NbMn2 (space group P63/mmc) by DFT (r2SCAN) => mean Bader basin volume (Nb) 16.3 Å³, mean Bader basin volume (Mn) 13.8 Å³
Fe6Ga2Al (space group C2/m) by PBEsol+DMFT => largest lasting moment of a d shell in the paramagnet 1.725 μB, largest instantaneous moment of a d shell 2.312 μB, mass enhancement of the quasiparticles 4.206
wurtzite aluminum antimonide, Sb_i defect by hybrid DFT (HSE06) => transition level above valence band (+1/0) 0.38 eV, transition level below conduction band (+1/0) 1.26 eV, transition level above valence band (0/-1) 0.89 eV, transition level below conduction band (0/-1) 0.75 eV
ordered CuIn0.5Al0.5Se0.5S1.5 (space group P1) by DFT (r2SCAN) (remark: signs depend on the cell's orientation) => piezoelectric strain coefficient (d31) 0.3 pC/N, piezoelectric strain coefficient (d32) -0.2 pC/N, piezoelectric strain coefficient (d33) 0.0 pC/N, piezoelectric strain coefficient (d34) -0.1 pC/N, piezoelectric strain coefficient (d35) -0.2 pC/N, piezoelectric strain coefficient (d36) 5.2 pC/N